Computed values

Crystal & Space group & Theory & Remark & Result \\
\hline
In₀.₆₁Si₀.₂₈Sn₀.₁₁O₁.₆₉₅ glass & - & r2SCAN+rVV10 & a learned potential made the glass & mass density (ρ) 5.55 g/cm³ \\
film of CrSb(101̄0) on BeO(101̄0) & - & r2SCAN+rVV10 & - & closest atomic contact across the interface 2.88 angstrom; interface dipole barrier -0.25 eV \\
monoclinic Mg₂HgTe₃ & Cc, no. 9 & r2SCAN and r2SCAN+rVV10 & - & refractive index for light polarized along the b axis 2.550; n for E ∥ (θ = 87° from z, φ = 0° from x) 2.558; n for E ∥ (θ = 3° from z, φ = 180° from x) 2.593 \\
Ba9Sc2Si6O24 & R-3 & r2SCAN meta-GGA & - & cell volume per atom 15.1 A^3/atom \\